Calculated properties

## Ni1 Sc6 Sn2 in P6̄2m
DFT (r2SCAN) results
free-carrier plasma frequency: 3.09 eV
root-mean-square Fermi velocity: 3.48 ×10⁵ m/s
bulk resistivity × electron mean free path: 19.5 ×10⁻¹⁶ Ω m²
minimum plasma frequency: 1.47 eV
largest intraband plasma frequency: 4.93 eV
resistivity–mean free path product along the best axis: 8.14 ×10⁻¹⁶ Ω m²

## La2Ni9Al16 in Immm
DFT (r2SCAN) results
free-carrier plasma frequency: 3.97 eV
root-mean-square Fermi velocity: 5.42 ×10⁵ m/s
bulk resistivity × electron mean free path: 17.8 ×10⁻¹⁶ Ω m²
minimum plasma frequency: 2.31 eV
largest intraband plasma frequency: 5.58 eV
resistivity–mean free path product along the best axis: 9.49 ×10⁻¹⁶ Ω m²

## hexagonal barium zirconium selenide in P6₃/mmc
r²SCAN+rVV10 results
free-carrier plasma frequency: 0.40 eV
root-mean-square Fermi velocity: 2.17 ×10⁵ m/s
bulk resistivity × electron mean free path: 741 ×10⁻¹⁶ Ω m²
minimum plasma frequency: 0.35 eV
largest intraband plasma frequency: 0.42 eV
resistivity–mean free path product along the best axis: 642 ×10⁻¹⁶ Ω m²

## Au1 Ca3 Pd2 in Cmmm
DFT (r2SCAN) results
free-carrier plasma frequency: 5.00 eV
root-mean-square Fermi velocity: 8.93 ×10⁵ m/s
bulk resistivity × electron mean free path: 18.6 ×10⁻¹⁶ Ω m²
minimum plasma frequency: 4.87 eV
largest intraband plasma frequency: 5.21 eV
resistivity–mean free path product along the best axis: 16.4 ×10⁻¹⁶ Ω m²

## PaAs2 in P4/nmm
DFT (r2SCAN) results
free-carrier plasma frequency: 3.83 eV
root-mean-square Fermi velocity: 4.72 ×10⁵ m/s
bulk resistivity × electron mean free path: 17.3 ×10⁻¹⁶ Ω m²
minimum plasma frequency: 1.44 eV
largest intraband plasma frequency: 4.58 eV
resistivity–mean free path product along the best axis: 12.5 ×10⁻¹⁶ Ω m²

## Hf1 Ni5 in P6/mmm
DFT (r2SCAN) results
free-carrier plasma frequency: 4.27 eV
root-mean-square Fermi velocity: 3.25 ×10⁵ m/s
bulk resistivity × electron mean free path: 9.83 ×10⁻¹⁶ Ω m²
minimum plasma frequency: 4.04 eV
largest intraband plasma frequency: 4.69 eV
resistivity–mean free path product along the best axis: 7.90 ×10⁻¹⁶ Ω m²

## Au1 In1 Ni1 Sc1 in F4̄3m
DFT (r2SCAN) results
free-carrier plasma frequency: 5.53 eV
root-mean-square Fermi velocity: 6.04 ×10⁵ m/s
bulk resistivity × electron mean free path: 9.99 ×10⁻¹⁶ Ω m²

## Chevrel-phase CeMo₆Se₈ in R3̄
DFT (r2SCAN) results
free-carrier plasma frequency: 0.99 eV
root-mean-square Fermi velocity: 1.16 ×10⁵ m/s
bulk resistivity × electron mean free path: 64.3 ×10⁻¹⁶ Ω m²
minimum plasma frequency: 0.81 eV
largest intraband plasma frequency: 1.27 eV
resistivity–mean free path product along the best axis: 41.5 ×10⁻¹⁶ Ω m²

## La3CuAg3 in Imm2
DFT (r2SCAN) results
free-carrier plasma frequency: 2.93 eV
root-mean-square Fermi velocity: 3.34 ×10⁵ m/s
bulk resistivity × electron mean free path: 20.5 ×10⁻¹⁶ Ω m²
minimum plasma frequency: 2.57 eV
largest intraband plasma frequency: 3.32 eV
resistivity–mean free path product along the best axis: 16.7 ×10⁻¹⁶ Ω m²

## Ag1 Al1 Ba2 Zn2 in Ibam
DFT (r2SCAN) results
free-carrier plasma frequency: 3.11 eV
root-mean-square Fermi velocity: 4.38 ×10⁵ m/s
bulk resistivity × electron mean free path: 23.5 ×10⁻¹⁶ Ω m²
minimum plasma frequency: 1.67 eV
largest intraband plasma frequency: 3.70 eV
resistivity–mean free path product along the best axis: 17.2 ×10⁻¹⁶ Ω m²

## Al1 Ga2 Hf1 in I4̄m2
DFT (r2SCAN) results
free-carrier plasma frequency: 5.33 eV
root-mean-square Fermi velocity: 8.54 ×10⁵ m/s
bulk resistivity × electron mean free path: 15.2 ×10⁻¹⁶ Ω m²
minimum plasma frequency: 4.91 eV
largest intraband plasma frequency: 5.53 eV
resistivity–mean free path product along the best axis: 14.6 ×10⁻¹⁶ Ω m²

## Ir1 Si3 Sr1 in I4mm
DFT (r2SCAN) results
free-carrier plasma frequency: 4.30 eV
root-mean-square Fermi velocity: 6.04 ×10⁵ m/s
bulk resistivity × electron mean free path: 17.1 ×10⁻¹⁶ Ω m²
minimum plasma frequency: 4.03 eV
largest intraband plasma frequency: 4.79 eV
resistivity–mean free path product along the best axis: 13.7 ×10⁻¹⁶ Ω m²

## Co1 Sb1 Sc1 in F4̄3m
DFT (r2SCAN) results
free-carrier plasma frequency: 3.05 eV
root-mean-square Fermi velocity: 2.56 ×10⁵ m/s
bulk resistivity × electron mean free path: 14.9 ×10⁻¹⁶ Ω m²

## ScAl8 in I4/mmm
DFT (r2SCAN) results
free-carrier plasma frequency: 6.31 eV
root-mean-square Fermi velocity: 7.68 ×10⁵ m/s
bulk resistivity × electron mean free path: 10.3 ×10⁻¹⁶ Ω m²
minimum plasma frequency: 5.76 eV
largest intraband plasma frequency: 6.57 eV
resistivity–mean free path product along the best axis: 9.61 ×10⁻¹⁶ Ω m²

## La3SbN in P63/mmc
r²SCAN+rVV10 results
free-carrier plasma frequency: 3.03 eV
root-mean-square Fermi velocity: 3.99 ×10⁵ m/s
bulk resistivity × electron mean free path: 23.4 ×10⁻¹⁶ Ω m²
minimum plasma frequency: 2.94 eV
largest intraband plasma frequency: 3.20 eV
resistivity–mean free path product along the best axis: 19.8 ×10⁻¹⁶ Ω m²

## As3 Pd2 Sr3 in Cmcm
r²SCAN+rVV10 results
free-carrier plasma frequency: 2.26 eV
root-mean-square Fermi velocity: 4.18 ×10⁵ m/s
bulk resistivity × electron mean free path: 45.0 ×10⁻¹⁶ Ω m²
minimum plasma frequency: 1.07 eV
largest intraband plasma frequency: 3.35 eV
resistivity–mean free path product along the best axis: 22.9 ×10⁻¹⁶ Ω m²